First-principles data

Task: estimate the HSE06 result for Fr2NaCaF6 [Fm-3m, #225].
Answer: calculated gap of one spin 8.98 eV

Q: What does HSE06 give for Ac2MnScO6 [P4/mmm, #123]?
A: The calculated gap of one spin is 4.96 eV.

Task: estimate the HSE06 result for CuMn3(PO4)4 [Pm].
Answer: calculated gap of one spin 4.92 eV

Q: What does HSE06 give for PbMnO3 [P2/c]?
A: The calculated gap of one spin is 1.85 eV.

Q: What does HSE06 give for Sr3MnAs3 [Pnma]?
A: The calculated gap of one spin is 2.12 eV.

Q: What does HSE06 give for Ba2ScGeO6 [Fm-3m, #225]?
A: The calculated gap of one spin is 6.42 eV.

Q: What does HSE06 give for LaNiO3 [Imma, #74]?
A: The calculated gap of one spin is 3.74 eV.

Task: estimate the HSE06 result for Rb2Pt3PuO12 [R-3m, #166].
Answer: calculated gap of one spin 2.53 eV

Task: estimate the HSE06 result for Sr2ZnSbO6 [P21/c, #14].
Answer: calculated gap of one spin 4.39 eV

Task: estimate the HSE06 result for Fr3Zn2F8 [R-3m, #166].
Answer: calculated gap of one spin 7.39 eV

Task: estimate the HSE06 result for CaAg3F12 [R-3c].
Answer: calculated gap of one spin 4.14 eV

Q: What does HSE06 give for Ba2IrO4 [I4/mmm, #139]?
A: The calculated gap of one spin is 1.03 eV.

Q: What does HSE06 give for Rb4NaCd3F12 [Im-3m, #229]?
A: The calculated gap of one spin is 6.40 eV.

Q: What does HSE06 give for RbSrOs2O8 [C2/m, #12]?
A: The calculated gap of one spin is 1.88 eV.

Task: estimate the HSE06 result for Li3Cu4FeO8 [C2/m, #12].
Answer: calculated gap of one spin 3.38 eV